Calculated properties

* GeS in R3m: rev-vdW-DF2 volume of the conventional unit cell (hexagonal axes) 126.6 Å³, number of atoms in the cell 6, volume per atom 21.10 Å³
* rhombohedral NaZrS2 in R-3m: OFR2 volume of the conventional unit cell (hexagonal axes) 231.3 Å³, number of atoms in the cell 12
* orthorhombic PdAu2 in Immm: r²SCAN volume of the conventional unit cell 99.54 Å³, number of formula units Z 2
* orthorhombic Ti3IrN in Cmcm: r²SCAN volume of the conventional unit cell 268.6 Å³, number of atoms in the cell 20, volume per atom 13.43 Å³
* tetragonal CaCu2Zn2 in I4/mmm: r2SCAN+SOC volume of the conventional unit cell (10 atoms) 172.8 Å³
* HgZnSe2 in P3m1: r²SCAN volume of the conventional unit cell 520.9 Å³, number of formula units Z 5
* hexagonal LaHBr2 in P63/mmc: HSE06+D3 volume of the conventional unit cell 193.0 Å³, number of formula units Z 2
* Hf4Ru3Co in Pmmm: PBEsol volume of the conventional unit cell 128.9 Å³, number of atoms in the cell 8
* orthorhombic MoIBr2 in Cmcm: HSE06 volume of the conventional unit cell (16 atoms) 632.0 Å³
* ZrHf2C2 in Immm: SG4 volume of the conventional unit cell 148.5 Å³, number of formula units Z 2
* tetragonal Al8As3N5 in I-4m2: PET-OMat-S (machine-learned potential) volume of the conventional unit cell 469.1 Å³, number of atoms in the cell 32, volume per atom 14.66 Å³
* rutile-type palladium difluoride in P42/mnm: optB88-vdW volume of the conventional unit cell (Z = 2) 84.01 Å³
* kawazulite (Bi2Te2Se): r2SCAN+D4 volume of the conventional unit cell (hexagonal axes, 15 atoms) 501.1 Å³, volume per atom 33.41 Å³
* orthorhombic RbF3 in P212121: r²SCAN volume of the conventional unit cell (Z = 4) 289.0 Å³
* triclinic Mo4S6TeSe in P1: PET-OMat-S+D3(BJ) (machine-learned potential) volume of the conventional unit cell 223.1 Å³, number of formula units Z 1
* SrPdAu4 in P-6m2: PBEsol volume of the conventional unit cell 120.8 Å³, number of formula units Z 1
* orthorhombic MgZnPtO4 in Imma: PBEsol volume of the conventional unit cell 306.8 Å³, number of formula units Z 4, volume per atom 10.96 Å³
* tetragonal Ti4IrAu in P4/mmm: HSE06 volume of the conventional unit cell 96.38 Å³, number of atoms in the cell 6
* SnF4 in I4/mmm: HSE06+D3 volume of the conventional unit cell 131.7 Å³, number of atoms in the cell 10, volume per atom 13.17 Å³
* orthorhombic Ag2S3 in Fdd2: PBEsol volume of the conventional unit cell (40 atoms) 888.4 Å³
* AlBN2 in R3m: PBEsol volume of the conventional unit cell (hexagonal axes, Z = 3) 98.69 Å³
* tetragonal VCrNi12In2 in I4/mmm: PET-OMat-S (machine-learned potential) volume of the conventional unit cell 383.6 Å³, number of atoms in the cell 32
* cubic AuCs in Pm-3m: PET-OMAD-S (machine-learned potential) volume of the conventional unit cell (2 atoms) 71.94 Å³
* orthorhombic Co5AlSi2 in Pbam: r²SCAN volume of the conventional unit cell (Z = 2) 170.7 Å³
* Ba2GaAl in R3m: r²SCAN volume of the conventional unit cell (hexagonal axes) 487.7 Å³, number of formula units Z 3
* Be2SiO4 in R-3: LAK volume of the conventional unit cell (hexagonal axes, Z = 18) 1119 Å³
* orthorhombic CsRbZn2MnTe4 in Ima2: r2SCAN+rVV10 volume of the conventional unit cell (36 atoms) 1210 Å³
* wurtzite carborundum: EDIP (force field) volume of the conventional unit cell (4 atoms) 41.51 Å³
* Ta2Pd in Fmmm: r²SCAN volume of the conventional unit cell 200.9 Å³, number of formula units Z 4
* orthorhombic AgTlTeO3 in Iba2: rev-vdW-DF2 volume of the conventional unit cell 851.4 Å³, number of atoms in the cell 48
* orthorhombic Mo3WCr2Pd2N2 in Fmmm: PBEsol volume of the conventional unit cell 503.6 Å³, number of formula units Z 4
* RuCoAl4 in R-3m: PBEsol volume of the conventional unit cell (hexagonal axes) 279.7 Å³, number of atoms in the cell 18